Calculated properties

1. amorphous B55C28H17 at 2.052 g/cm³: r2SCAN+rVV10 (remark: a learned potential made the glass; this method failed its lab check; its conductivities tend to be low) κAF at 100 K 0.411 W/(m·K), κAF at 150 K 0.697 W/(m·K), κAF at 200 K 0.950 W/(m·K), κAF at 250 K 1.16 W/(m·K), κAF at 400 K 1.54 W/(m·K), κAF at 500 K 1.68 W/(m·K)
2. Ge19Se55Te26 glass: r2SCAN+rVV10 (remark: a learned potential made the glass; this method failed its lab check; its conductivities tend to be low) κAF at 600 K 0.129 W/(m·K)
3. amorphous B60N32Si8 at 2.116 g/cm³: r2SCAN+rVV10 (remark: a learned potential made the glass; this method failed its lab check; its conductivities tend to be low) κAF at 100 K 0.419 W/(m·K), κAF at 150 K 0.687 W/(m·K), κAF at 200 K 0.921 W/(m·K), κAF at 250 K 1.11 W/(m·K), κAF at 400 K 1.49 W/(m·K), κAF at 500 K 1.63 W/(m·K)
4. Si0.59C0.41 glass (ρ = 2.474 g/cm³): r2SCAN+rVV10 (remark: a learned potential made the glass; this method failed its lab check; its conductivities tend to be low) κAF at 100 K 0.429 W/(m·K), κAF at 150 K 0.648 W/(m·K), κAF at 200 K 0.794 W/(m·K), κAF at 250 K 0.889 W/(m·K), κAF at 400 K 1.03 W/(m·K), κAF at 500 K 1.07 W/(m·K)
5. Si–H glass (82 at.% Si and 18 at.% H, ρ = 2.229 g/cm³): r2SCAN+rVV10 (remark: a learned potential made the glass; this method failed its lab check; its conductivities tend to be low) κAF at 600 K 0.701 W/(m·K)
6. Ge38Sb6Se27Te29 glass: r2SCAN+rVV10 (remark: a learned potential made the glass; this method failed its lab check; its conductivities tend to be low) κAF at 100 K 0.148 W/(m·K), κAF at 150 K 0.156 W/(m·K), κAF at 200 K 0.159 W/(m·K), κAF at 250 K 0.160 W/(m·K), κAF at 400 K 0.162 W/(m·K), κAF at 500 K 0.163 W/(m·K)
7. Al0.88Hf0.12O1.56 glass: r2SCAN+rVV10 (remark: a learned potential made the glass; this method failed its lab check; its conductivities tend to be low) κAF at 600 K 1.59 W/(m·K)
8. La0.53Hf0.23Zr0.17Si0.07O1.735 glass: r2SCAN+rVV10 (remark: a learned potential made the glass; this method failed its lab check; its conductivities tend to be low) κAF at 100 K 0.393 W/(m·K), κAF at 150 K 0.526 W/(m·K), κAF at 200 K 0.618 W/(m·K), κAF at 250 K 0.681 W/(m·K), κAF at 400 K 0.776 W/(m·K), κAF at 500 K 0.803 W/(m·K)
9. Ga0.32In0.24Sn0.24Zn0.2O1.52 glass: r2SCAN+rVV10 (remark: a learned potential made the glass; this method failed its lab check; its conductivities tend to be low) κAF at 600 K 0.901 W/(m·K)
10. SiAlOxNy glass (Si:Al = 78:22, O:N = 24:76): r2SCAN+rVV10 (remark: a learned potential made the glass; this method failed its lab check; its conductivities tend to be low) κAF at 100 K 0.503 W/(m·K), κAF at 150 K 0.816 W/(m·K), κAF at 200 K 1.06 W/(m·K), κAF at 250 K 1.24 W/(m·K), κAF at 400 K 1.56 W/(m·K), κAF at 500 K 1.66 W/(m·K)
11. Zn0.58In0.23Sn0.19O1.3 glass: r2SCAN+rVV10 (remark: a learned potential made the glass; this method failed its lab check; its conductivities tend to be low) κAF at 100 K 0.461 W/(m·K), κAF at 150 K 0.598 W/(m·K), κAF at 200 K 0.691 W/(m·K), κAF at 250 K 0.754 W/(m·K), κAF at 400 K 0.849 W/(m·K), κAF at 500 K 0.876 W/(m·K)
12. amorphous Si74N17H9 at 2.413 g/cm³: r2SCAN+rVV10 (remark: a learned potential made the glass; this method failed its lab check; its conductivities tend to be low) κAF at 100 K 0.409 W/(m·K), κAF at 150 K 0.551 W/(m·K), κAF at 200 K 0.635 W/(m·K), κAF at 250 K 0.687 W/(m·K), κAF at 400 K 0.757 W/(m·K), κAF at 500 K 0.776 W/(m·K)
13. amorphous As40Te33Se27: r2SCAN+rVV10 (remark: a learned potential made the glass; this method failed its lab check; its conductivities tend to be low) κAF at 600 K 0.135 W/(m·K)
14. As16Se71Sn13 glass: r2SCAN+rVV10 (remark: a learned potential made the glass; this method failed its lab check; its conductivities tend to be low) κAF at 600 K 0.148 W/(m·K)
15. Ge8Se65Te27 glass: r2SCAN+rVV10 (remark: a learned potential made the glass; this method failed its lab check; its conductivities tend to be low) κAF at 100 K 0.122 W/(m·K), κAF at 150 K 0.127 W/(m·K), κAF at 200 K 0.129 W/(m·K), κAF at 250 K 0.129 W/(m·K), κAF at 400 K 0.130 W/(m·K), κAF at 500 K 0.131 W/(m·K)
16. amorphous Ge28Si20Te30Se22: r2SCAN+rVV10 (remark: a learned potential made the glass; this method failed its lab check; its conductivities tend to be low) κAF at 100 K 0.141 W/(m·K), κAF at 150 K 0.148 W/(m·K), κAF at 200 K 0.152 W/(m·K), κAF at 250 K 0.154 W/(m·K), κAF at 400 K 0.156 W/(m·K), κAF at 500 K 0.156 W/(m·K)
17. Ta0.58Bi0.34Ti0.08O2.12 glass: r2SCAN+rVV10 (remark: a learned potential made the glass; this method failed its lab check; its conductivities tend to be low) κAF at 600 K 0.700 W/(m·K)
18. Ga8S30Se62 glass: r2SCAN+rVV10 (remark: a learned potential made the glass; this method failed its lab check; its conductivities tend to be low) κAF at 100 K 0.129 W/(m·K), κAF at 150 K 0.135 W/(m·K), κAF at 200 K 0.137 W/(m·K), κAF at 250 K 0.139 W/(m·K), κAF at 400 K 0.140 W/(m·K), κAF at 500 K 0.140 W/(m·K)
19. Ti0.71Al0.29O1.855 glass: r2SCAN+rVV10 (remark: a learned potential made the glass; this method failed its lab check; its conductivities tend to be low) κAF at 600 K 1.51 W/(m·K)
20. La0.31Zr0.31Y0.2Ta0.18O1.835 glass: r2SCAN+rVV10 (remark: a learned potential made the glass; this method failed its lab check; its conductivities tend to be low) κAF at 600 K 0.911 W/(m·K)
21. amorphous Ge15In13Se72: r2SCAN+rVV10 (remark: a learned potential made the glass; this method failed its lab check; its conductivities tend to be low) κAF at 100 K 0.131 W/(m·K), κAF at 150 K 0.138 W/(m·K), κAF at 200 K 0.141 W/(m·K), κAF at 250 K 0.143 W/(m·K), κAF at 400 K 0.145 W/(m·K), κAF at 500 K 0.145 W/(m·K)
22. As22Se78 glass: r2SCAN+rVV10 (remark: a learned potential made the glass; this method failed its lab check; its conductivities tend to be low) κAF at 100 K 0.124 W/(m·K), κAF at 150 K 0.131 W/(m·K), κAF at 200 K 0.134 W/(m·K), κAF at 250 K 0.135 W/(m·K), κAF at 400 K 0.137 W/(m·K), κAF at 500 K 0.138 W/(m·K)
23. P8Sb30Te62 glass: r2SCAN+rVV10 (remark: a learned potential made the glass; this method failed its lab check; its conductivities tend to be low) κAF at 600 K 0.160 W/(m·K)
24. SiCaOxNy glass (Si:Ca = 92:8, O:N = 24:76): r2SCAN+rVV10 (remark: a learned potential made the glass; this method failed its lab check; its conductivities tend to be low) κAF at 100 K 0.451 W/(m·K), κAF at 150 K 0.725 W/(m·K), κAF at 200 K 0.937 W/(m·K), κAF at 250 K 1.10 W/(m·K), κAF at 400 K 1.38 W/(m·K), κAF at 500 K 1.48 W/(m·K)
25. amorphous Ti62Nb23Sc10Zr5 oxide: r2SCAN+rVV10 (remark: a learned potential made the glass; this method failed its lab check; its conductivities tend to be low) κAF at 600 K 1.31 W/(m·K)
26. Zr0.45Hf0.36Mg0.19O1.81 glass: r2SCAN+rVV10 (remark: a learned potential made the glass; this method failed its lab check; its conductivities tend to be low) κAF at 100 K 0.433 W/(m·K), κAF at 150 K 0.619 W/(m·K), κAF at 200 K 0.756 W/(m·K), κAF at 250 K 0.853 W/(m·K), κAF at 400 K 1.01 W/(m·K), κAF at 500 K 1.05 W/(m·K)
27. Zr0.35Ta0.28Nb0.27Ge0.1O2.275 glass: r2SCAN+rVV10 (remark: a learned potential made the glass; this method failed its lab check; its conductivities tend to be low) κAF at 100 K 0.406 W/(m·K), κAF at 150 K 0.562 W/(m·K), κAF at 200 K 0.673 W/(m·K), κAF at 250 K 0.753 W/(m·K), κAF at 400 K 0.888 W/(m·K), κAF at 500 K 0.932 W/(m·K)
28. Sn0.61In0.39O1.8 glass: r2SCAN+rVV10 (remark: a learned potential made the glass; this method failed its lab check; its conductivities tend to be low) κAF at 100 K 0.442 W/(m·K), κAF at 150 K 0.587 W/(m·K), κAF at 200 K 0.688 W/(m·K), κAF at 250 K 0.759 W/(m·K), κAF at 400 K 0.869 W/(m·K), κAF at 500 K 0.903 W/(m·K)
29. amorphous Si36Ge24Te40: r2SCAN+rVV10 (remark: a learned potential made the glass; this method failed its lab check; its conductivities tend to be low) κAF at 600 K 0.166 W/(m·K)
30. Ta0.7Hf0.22Nb0.08O2.39 glass: r2SCAN+rVV10 (remark: a learned potential made the glass; this method failed its lab check; its conductivities tend to be low) κAF at 600 K 0.803 W/(m·K)
31. Si0.59Al0.33Li0.08O1.715 glass: r2SCAN+rVV10 (remark: a learned potential made the glass; the cells have voids; this method failed its lab check; its conductivities tend to be low) κAF at 600 K 1.23 W/(m·K)
32. Ta0.58Si0.25Hf0.17O2.29 glass: r2SCAN+rVV10 (remark: a learned potential made the glass; this method failed its lab check; its conductivities tend to be low) κAF at 600 K 0.711 W/(m·K)